{"formula": "Mo3WTe8", "sg": "P-6m2, #187", "xc": "r2SCAN+rVV10", "unit cell volume [Å³]": 308.2, "number of formula units Z": 1}
{"formula": "PtV2N", "sg": "P6_3/mmc, #194", "xc": "r2SCAN", "unit cell volume (8 atoms) [Å³]": 92.72}
{"formula": "Hg2ZnSe3", "sg": "C2", "xc": "PBE+D3(BJ)", "unit cell volume [Å³]": 291.6, "number of atoms in the cell": 12}
{"formula": "NiAs-type chromium(II) selenide", "xc": "r2SCAN", "unit cell volume [Å³]": 77.00, "number of formula units Z": 2}
{"formula": "Ti3ZrHf8N4", "sg": "C2/m, #12", "xc": "PBEsol", "unit cell volume [Å³]": 517.9, "number of atoms in the cell": 32, "volume per atom [Å³]": 16.18}
{"formula": "Al5ScLu4", "sg": "P4/mmm, #123", "xc": "PBEsol", "unit cell volume (Z = 1) [Å³]": 204.7}
{"formula": "NbOBr2", "sg": "C2", "xc": "SevenNet-l3i5+D3(BJ) (machine-learned potential)", "unit cell volume [Å³]": 365.1, "number of atoms in the cell": 16, "volume per atom [Å³]": 22.82}
{"formula": "Zr2P2TeSe", "sg": "Imm2, #44", "xc": "r2SCAN", "unit cell volume [Å³]": 246.8, "number of formula units Z": 2}
{"formula": "PbCs2SeBr6", "sg": "I4/m, #87", "xc": "r2SCAN+rVV10", "unit cell volume (20 atoms) [Å³]": 755.6}
{"formula": "Pd2Sb", "sg": "Cmc21", "xc": "r2SCAN", "unit cell volume (Z = 8) [Å³]": 422.1}
{"formula": "NbWCu2Rh2", "sg": "Imm2", "xc": "PET-OMat-S (machine-learned potential)", "unit cell volume (Z = 2) [Å³]": 171.7}
{"formula": "CuNiZr4", "sg": "I422, #97", "xc": "PBEsol", "unit cell volume (12 atoms) [Å³]": 215.9}
{"formula": "Fe2Ca2P2N", "sg": "C2/m, #12", "xc": "r2SCAN", "unit cell volume [Å³]": 230.3, "number of formula units Z": 2}
{"formula": "GeSi4C5", "sg": "P3m1, #156", "xc": "PBEsol", "unit cell volume [Å³]": 106.4, "number of formula units Z": 1, "volume per atom [Å³]": 10.64}
{"formula": "Ta2Mn2O7", "sg": "C2/m, #12", "xc": "r2SCAN+U", "unit cell volume (Z = 2) [Å³]": 315.0}
{"formula": "Sm(IO3)3·2H2O", "sg": "P-1, #2", "xc": "r2SCAN+rVV10", "unit cell volume [Å³]": 476.1, "number of formula units Z": 2, "volume per atom [Å³]": 12.53}
{"formula": "SmNaS2", "sg": "I4_1/amd, #141", "xc": "r2SCAN+rVV10", "unit cell volume [Å³]": 368.2, "number of atoms in the cell": 16}
{"formula": "ZrReSn2S8", "sg": "C2/m", "xc": "GAM", "unit cell volume (24 atoms) [Å³]": 578.9, "volume per atom [Å³]": 24.12}
{"formula": "Hg3Eu", "sg": "P6_3/mmc, #194", "xc": "r2SCAN", "remark": "not the ground state", "unit cell volume (Z = 2) [Å³]": 207.3, "volume per atom [Å³]": 25.91}
{"formula": "Hf4C3N", "sg": "Pm-3m, #221", "xc": "rev-vdW-DF2", "unit cell volume [Å³]": 97.34, "number of formula units Z": 1}
{"formula": "Ga5InPSb5", "sg": "P3m1, #156", "xc": "PBEsol", "unit cell volume [Å³]": 336.2, "number of formula units Z": 1, "volume per atom [Å³]": 28.02}
{"formula": "2H-tungsten diselenide", "sg": "P6_3/mmc, #194", "xc": "LDA", "unit cell volume [Å³]": 117.1, "number of formula units Z": 2}
{"formula": "NiCo2Nb", "sg": "Pmm2, #25", "xc": "PET-OMat-S (machine-learned potential)", "unit cell volume (4 atoms) [Å³]": 50.19}
{"formula": "SnPb5Se6", "sg": "P-3m1, #164", "xc": "GFN1-xTB (tight binding)", "unit cell volume (12 atoms) [Å³]": 303.7, "volume per atom [Å³]": 25.31}
{"formula": "Co6Mn5Cr", "sg": "Immm, #71", "xc": "r2SCAN", "unit cell volume (24 atoms) [Å³]": 282.5}
{"formula": "AuZr2HfN", "sg": "P4/mmm, #123", "xc": "PET-OMat-S (machine-learned potential)", "unit cell volume (Z = 1) [Å³]": 87.48}
{"formula": "TiAl2", "sg": "Cmmm", "xc": "EAM (force field)", "unit cell volume [Å³]": 205.5, "number of atoms in the cell": 12}
{"formula": "InGaSe2", "sg": "P4/mmm", "xc": "PBEsol", "unit cell volume [Å³]": 89.65, "number of formula units Z": 1, "volume per atom [Å³]": 22.41}
{"formula": "USbSe", "sg": "P4/nmm, #129", "xc": "HSE06", "unit cell volume (6 atoms) [Å³]": 158.3}
{"formula": "SnS2", "sg": "I-42d", "xc": "CHGNet 0.3.0 (machine-learned potential)", "remark": "doubtful: it relaxed to a cell whose proportions differ from the given one's by over 8%", "unit cell volume (12 atoms) [Å³]": 342.7, "volume per atom [Å³]": 28.56}
{"formula": "PdPtRhZr", "sg": "Pmmm, #47", "xc": "HSE06", "unit cell volume [Å³]": 62.48, "number of formula units Z": 1}
{"formula": "NiRh2InC", "sg": "P4/mmm, #123", "xc": "PBEsol", "unit cell volume (Z = 1) [Å³]": 63.52}